Simulation summary

1. Au<sub>6</sub>CaGe<sub>2</sub> in P4/mmm, #123: r2SCAN meta-GGA unit cell volume 172.8 Å³, number of formula units Z 1, volume per atom 19.20 Å³
2. As<sub>2</sub>Ga<sub>4</sub>SeSn in I-42m, #121: TM unit cell volume (Z = 2) 392.9 Å³, volume per atom 24.56 Å³
3. CuPd<sub>7</sub> in Fmmm, #69: HSE12s unit cell volume (32 atoms) 468.6 Å³
4. Mg3ZnO4 in Cmmm: DFT-LDA unit cell volume (16 atoms) 145.8 Å³
5. Ir<sub>2</sub>Nd in Fd-3m, #227: HSEsol unit cell volume 432.5 Å³, number of formula units Z 8
6. GeSiTaZr in Pmmm, #47: DFT (PBEsol) unit cell volume 67.94 Å³, number of formula units Z 1
7. KSr3Zn2 in P4mm: DFT (PBEsol) unit cell volume 224.6 Å³, number of formula units Z 1
8. CuMn2O5 in C2/c: r²SCAN+U unit cell volume (32 atoms) 309.1 Å³, volume per atom 9.660 Å³
9. Ga<sub>2</sub>HfHg in P4/mmm, #123: DFT (PBEsol) unit cell volume (Z = 1) 71.52 Å³
10. Sn4GeSeTe4 in R3m: SevenNet-0 (machine-learned potential) unit cell volume (hexagonal axes) 938.5 Å³, number of atoms in the cell 30
11. BiFe<sub>2</sub>LaO<sub>6</sub> in R3, #146: SevenNet-0 (machine-learned potential) unit cell volume (hexagonal axes) 381.5 Å³, number of atoms in the cell 30
12. Ta2V in P4/mmm: MACE-MPA-0 (machine-learned potential) unit cell volume 99.68 Å³, number of formula units Z 2
13. BaEr2ZnO5 in Pnma: r2SCAN meta-GGA unit cell volume 484.2 Å³, number of atoms in the cell 36
14. Pt<sub>8</sub>Sb in C2/m, #12: DFT (PBEsol) unit cell volume 279.7 Å³, number of formula units Z 2
15. AgBO<sub>4</sub>Zn<sub>2</sub> in P2<sub>1</sub>/c, #14: r2SCAN meta-GGA unit cell volume 441.3 Å³, number of formula units Z 4
16. MoS<sub>3</sub>SnTe in P3m1, #156: r²SCAN+rVV10 unit cell volume (Z = 1) 131.8 Å³
17. Ge<sub>3</sub>La<sub>4</sub>Se<sub>3</sub>Y<sub>2</sub> in C2/m, #12: r2SCAN meta-GGA unit cell volume 684.2 Å³, number of formula units Z 2
18. Al<sub>3</sub>Cu<sub>3</sub>Ni<sub>2</sub> in P-6m2, #187: EAM (force field) unit cell volume 115.1 Å³, number of atoms in the cell 8
19. NaTbTl4Pb2 in I4/mmm: DFT (PBEsol) unit cell volume 429.3 Å³, number of atoms in the cell 16
20. AgSiTa<sub>3</sub> in Pc, #7: r2SCAN meta-GGA unit cell volume (Z = 16) 1350 Å³, volume per atom 16.87 Å³
21. Mo<sub>2</sub>N in Pmmn, #59: DFT-LDA unit cell volume (6 atoms) 69.42 Å³, volume per atom 11.57 Å³
22. AlAu<sub>4</sub>ZnZr<sub>2</sub> in P-3m1, #164: r2SCAN meta-GGA unit cell volume (Z = 1) 147.4 Å³, volume per atom 18.42 Å³
23. NbW6 in Fmmm: PET-MAD-S 1.6 (machine-learned potential) unit cell volume (28 atoms) 454.7 Å³, volume per atom 16.24 Å³
24. Ta2Te2O11 in P-1: r2SCAN meta-GGA unit cell volume 379.8 Å³, number of atoms in the cell 30
25. Co<sub>9</sub>MoTa<sub>2</sub> in P-3m1, #164: MACE-MPA-0 (machine-learned potential) unit cell volume 143.8 Å³, number of atoms in the cell 12
26. AgTi2As3 in P-4m2: PET-OMat-S (machine-learned potential) unit cell volume 105.7 Å³, number of formula units Z 1, volume per atom 17.61 Å³
27. LuNbO4 in P2/c: DFT (PBEsol) unit cell volume (Z = 2) 140.0 Å³
28. Cu<sub>2</sub>NaO<sub>4</sub> in I4<sub>1</sub>/a, #88: r2SCAN meta-GGA unit cell volume (Z = 4) 313.3 Å³
29. GdB2O4F in P21/c: r2SCAN meta-GGA unit cell volume (Z = 4) 310.7 Å³
30. stannite Ag<sub>2</sub>CdGeSe<sub>4</sub>: DFT (PBEsol) unit cell volume (16 atoms) 411.1 Å³
31. ZrTi2Pt3Si3 in P3m1: r2SCAN meta-GGA unit cell volume 158.2 Å³, number of formula units Z 1
32. Ca<sub>2</sub>SiTe<sub>4</sub> in I-42m, #121: DFT (PBEsol) unit cell volume 545.5 Å³, number of formula units Z 2, volume per atom 38.96 Å³